Computed values

Formula & Symmetry & Case & Functional & Remark & Net magnetic moment [μB/atom] \\
\hline
Ni$_{12}$Mn$_3$Sb & P4/mmm, #123 & - & r²SCAN & - & 1.09 \\
Ga$_5$BaSi$_3$ & P1, #1 & - & r²SCAN & - & 0.00 \\
TaGaSr$_2$O$_6$ & I4/m, #87 & - & r2SCAN+U & - & 0.00 \\
Cr$_{12}$V$_9$Nb$_{14}$Zr$_2$CsSi$_6$Te$_2$ & P$\bar{6}$m2, #187 & - & r²SCAN & - & 0.00 \\
AuPdLi$_2$ & P4/mmm, #123 & - & r²SCAN & - & 0.00 \\
Y$_2$Ge$_2$O$_7$ & C2/m, #12 & - & HSE06 & - & 0.00 \\
CuNiV$_2$ & I4/mmm, #139 & - & r²SCAN & - & 0.00 \\
KGdSe$_2$ & R$\bar{3}$m, #166 & using the GdTlSe$_2$ cell parameters & WC & - & 1.75 \\
Zr3Pd4Sb4 & I-42m & - & r²SCAN & - & 0.00 \\
UCe$_2$N$_3$ & Immm, #71 & - & r²SCAN & - & 0.00 \\
OsCuPbO$_5$ & C2/c, #15 & - & r2SCAN+U & - & 0.00 \\
V$_3$MgCu$_4$KO$_{13}$ & P2$_1$/m, #11 & - & r²SCAN & - & 0.00 \\
OsCuBa$_2$O$_6$ & I4/m, #87 & - & LDA & - & 0.07 \\
BaNi4O8 & R-3m & - & r2SCAN+U & - & 0.00 \\
Zn$_8$Fe$_4$Sc & I4/mmm, #139 & - & r²SCAN & - & 0.00 \\
ScCo$_2$KCl$_8$ & C2/m, #12 & - & r2SCAN+U+rVV10 & - & 0.00 \\
TiCuLa$_2$O$_6$ & P2/c, #13 & - & HSE06 & - & 0.00 \\
NiCoW & Imm2, #44 & - & r²SCAN & - & 0.00 \\
Ba$_2$KAs$_5$ & Cmc2$_1$, #36 & - & r2SCAN+rVV10 & - & 0.00 \\
Ir$_2$Al$_2$O$_7$ & I$\bar{4}$m2, #119 & - & r²SCAN & the magnetic order is undecided & 0.18 \\
ScZrTi & P-3m1 & - & r²SCAN & - & 0.22 \\
Au$_5$Pd$_6$As & Immm, #71 & - & r²SCAN & - & 0.00 \\
beta-HfB$_2$O$_5$ & - & - & r²SCAN & - & 0.00 \\
BiMnS$_2$Cl & Pnma, #62 & (010) surface, thickness t = 7.7 Å & PBEsol & not the ground state & 1.00 \\